Cd(0001)/tetragonal zirconia-structured HfO₂(001) interface by r²SCAN+rVV10 (remark: this method failed a lab check: a work of adhesion's change between two substrates) → work of separation 0.490 J/m², work of adhesion (at most twice the metal's surface energy) 0.490 J/m², contact angle 86.2 degrees
tetragonal Re₃Gd₂Si₅ (P4/mnc, No. 128) by r²SCAN → net magnetic moment 0.00 μB/atom
rhombohedral PtRu₂Y₄ (R-3m, No. 166) by r²SCAN → volume 22.5 Å³/atom
hexagonal MoW₂Se₂S₄ (P-6m2, No. 187) by r²SCAN+rVV10 (remark: without LO-TO splitting) → highest zone-center phonon frequency 434 cm-1
tetragonal TiCu₄Te₄ (I-42m, No. 121), +1.5% uniaxial strain along [110] by r²SCAN → lattice constant a 5.999 Å, lattice constant c 11.97 Å, density 6.261 g/cm³, mean distance to the nearest neighbour 2.574 Å, shortest distance from Cu to its first shell of neighbours 2.555 Å, longest distance from Cu to its first shell of neighbours 2.859 Å
Rh2ZrS5 (C2/c) by r²SCAN+rVV10 → formation energy -0.93 eV/atom
glassy O₆₆.₆₇Ge₃₃.₃₃, W substituting for Ge (W_Ge), mean over sites by r²SCAN (remark: the same calculation in HSE06 failed its lab check; a learned potential made the glass) → transition level above valence band (+2/+1) 2.06 eV, transition level above valence band (+1/0) 2.24 eV, transition level above valence band (0/-1) 4.13 eV
tetragonal PdMnN₂ (I-42d, No. 122), -3.6% uniaxial strain along [100] by LAK → density of states within about 0.2 eV of the Fermi level 0.719 states/eV per atom